- KNa2BiO4 (space group P2/c), (10-1) surface: HSE06, as a correction to r²SCAN+rVV10 surface HSE06-calculated ionization energy (IE) 5.82 eV, surface HSE06 electron affinity 3.01 eV
- Ga3InSb4(110) surface (space group P-43m): HSE06, as a correction to r²SCAN+rVV10 surface HSE06-calculated ionization energy (IE) 4.75 eV, E_vac − E_CBM (HSE06, most stable face) 4.04 eV
- O4SiZn2 phase II(110) surface: HSE06, as a correction to r²SCAN+rVV10 (remark: about 1.3 eV less on a face of like energy) surface HSE06-calculated ionization energy (IE) 9.02 eV, E_vac − E_CBM (HSE06, most stable face) 4.23 eV
- orthorhombic GeS2 (space group Fdd2), (111) surface: HSE06, as a correction to r²SCAN+rVV10 surface HSE06-calculated ionization energy (IE) 7.08 eV, E_vac − E_CBM (HSE06, most stable face) 3.55 eV
- CsGdHgTe3 (space group Cmcm), (100) surface, atoms: as cut, against: InP: HSE06, as a correction to r²SCAN+rVV10 (remark: a learned potential puts a cut that couldn't be used 0.06 J/m² lower) surface HSE06-calculated ionization energy (IE) 4.58 eV, surface HSE06 electron affinity 2.84 eV
- Al2GaN3(101) surface (space group Cm): HSE06, as a correction to r²SCAN+rVV10 surface HSE06-calculated ionization energy (IE) 6.57 eV, surface HSE06 electron affinity 1.85 eV
- rock-salt PbPo(100) surface: HSE06, as a correction to r²SCAN+rVV10 surface HSE06-calculated ionization energy (IE) 4.58 eV, E_vac − E_CBM (HSE06, most stable face) 4.07 eV